Simulation summary

| Formula | Symmetry | Theory | Unit cell volume (hexagonal axes, Z = 6) [Å³] |
|---|---|---|---|
| AuGaSSe | No. 160 | HSE06+D3(BJ) | 547.4 |